Simulation summary

Calculations on MnSe in No. 129 with r2SCAN+rVV10 yield an energy above hull of 53 meV/atom, a cohesive energy of 3.96 eV/atom and a density of 4.80 g/cm³. Measurements on MnSe (Fm-3m) find a cohesive energy of 680 kJ/mol (heats of formation). Measurements on MnSe (cubic, Fm-3m) find a density of 5.35 g/cm³.
Calculations on IrKCs₂O₆ in No. 225 with DFT (r2SCAN) yield an energy above hull of 49 meV/atom, a cohesive energy of 3.78 eV/atom, a density of 5.43 g/cm³ and a formation energy with spin-orbit coupling of -1.149 eV/atom.